Within PET-OMat-S (machine-learned potential), ScAgSn (space group Amm2) is found to have a unit cell volume of 128.0 Å³ and a number of atoms in the cell of 6. BaAlSn (space group No. 156) was studied in r²SCAN, where its unit cell volume equals 97.71 Å³ and its number of atoms in the cell equals 3. V3B4 (space group No. 71) was studied in HISS, where its unit cell volume (14 atoms) equals 114.3 Å³ and its volume per atom equals 8.162 Å³. Cd3S2Te (space group Cmc21) was studied in PET-OMAD-S (machine-learned potential), where its unit cell volume (24 atoms) equals 660.8 Å³. Cu2MgSnSe4 (space group No. 121) was studied in r2SCAN+rVV10, where its unit cell volume (Z = 2) equals 379.0 Å³. Within GGA-PBEsol, ScPd2Au (space group P4/mmm) is found to have a unit cell volume of 63.36 Å³ and a number of formula units Z of 1. ordered GaSe0.5S0.5 (space group No. 164) was studied in r2SCAN+D3(BJ), where its unit cell volume equals 183.8 Å³ and its number of atoms in the cell equals 8. Within r2SCAN+rVV10, Ba3OS2 (space group No. 164) is found to have a unit cell volume of 169.3 Å³, a number of formula units Z of 1 and a volume per atom of 28.21 Å³.